Simulation summary

MgBeSi in P63/mmc | r2SCAN | phonon-limited resistivity at room temperature along the most conductive direction (r2SCAN): 17.72 μΩ·cm | maximum-to-minimum directional resistivity ratio from the r²SCAN functional: 1.91 | Ziman resistivity ρe-ph at T = 77 K (r²SCAN): 2.69 μΩ·cm | temperature coefficient of the phonon-limited resistivity at room temperature in r2SCAN: 0.418 % per K | τ_Drude (300 K, r2SCAN): 17.5 fs | r2SCAN plasma frequency: 3.28 eV
NaSrCu2P2 in P-3m1 | r2SCAN | phonon-limited resistivity at room temperature along the most conductive direction (r2SCAN): 9.31 μΩ·cm | maximum-to-minimum directional resistivity ratio from the r²SCAN functional: 266.16 | Ziman resistivity ρe-ph at T = 77 K (r²SCAN): 1.60 μΩ·cm | temperature coefficient of the phonon-limited resistivity at room temperature in r2SCAN: 0.39 % per K | τ_Drude (300 K, r2SCAN): 23.3 fs | r2SCAN plasma frequency: 3.88 eV